{"formula": "Fe2Ga3", "sg": "P-3m1", "xc": "r²SCAN", "average interband ε₂ between 800 and 2500 nm": 26}
{"formula": "SrMgGa3", "sg": "Cmcm", "xc": "r²SCAN", "average interband ε₂ between 800 and 2500 nm": 20}
{"formula": "Pd6AuZn", "sg": "C2/m", "xc": "r²SCAN", "average interband ε₂ between 800 and 2500 nm": 48}
{"formula": "HfNiRhAu", "sg": "Pmmm", "xc": "r²SCAN", "average interband ε₂ between 800 and 2500 nm": 15}
{"formula": "LaCo2Si4", "sg": "Pnma", "xc": "r²SCAN", "average interband ε₂ between 800 and 2500 nm": 23}
{"formula": "MnPt2Au", "sg": "P4/mmm", "xc": "r²SCAN", "average interband ε₂ between 800 and 2500 nm": 24}
{"formula": "Mg3CuAg4", "sg": "I4/mmm", "xc": "r²SCAN", "average interband ε₂ between 800 and 2500 nm": 12}
{"formula": "La3Rh2Cu2Ge2Si2", "sg": "Immm", "xc": "r²SCAN", "average interband ε₂ between 800 and 2500 nm": 27}